Computed values

1. CoNaFr$_{2}$H$_{6}$ in P$\bar{3}$m1, #164: hybrid DFT (HSE06) computed E$_{g}$ 3.90 eV
2. Heusler YPd2Pb in Fm-3m: DFT (r2SCAN) Y 4d orbital occupancy per atom 2.0, yttrium 4d band centre (filled states only, Fermi level at zero) -2.76 eV, Pd 4d orbital occupancy per atom 9.4, palladium 4d band centre (filled states only, Fermi level at zero) -3.08 eV, Pb 6s orbital occupancy per atom 1.5, lead 6s band centre (filled states only, Fermi level at zero) -9.12 eV